formula & symmetry & method & result \\
\hline
Li3RhH6 & #62 & DFT (r2SCAN) & ⟨V_Bader⟩(Li) 3.6 Å^3; ⟨V_Bader⟩(Rh) 18.7 Å^3; ⟨V_Bader⟩(H) 9.1 Å^3 \\
ZnBeSe2 & P-4m2 & DFT (r2SCAN) & ⟨V_Bader⟩(Zn) 14.1 Å^3; ⟨V_Bader⟩(Be) 2.5 Å^3; ⟨V_Bader⟩(Se) 31.4 Å^3 \\
Sr3IrO6 & #148 & DFT (r2SCAN) & ⟨V_Bader⟩(Sr) 17.5 Å^3; ⟨V_Bader⟩(Ir) 10.8 Å^3; ⟨V_Bader⟩(O) 16.0 Å^3 \\
CaAu2Zn3 & #12 & DFT (r2SCAN) & ⟨V_Bader⟩(Ca) 14.9 Å^3; ⟨V_Bader⟩(Au) 28.3 Å^3; ⟨V_Bader⟩(Zn) 15.2 Å^3 \\